DFT results

Compound  Space group  Theory  Result
monoclinic GeSSe  #7  PBEsol  cell volume V 301.2 Å³; number of formula units Z 4; volume per atom 25.10 Å³
tetragonal Al3Ni4Hf  #123  r²SCAN  cell volume V (Z = 1) 102.9 Å³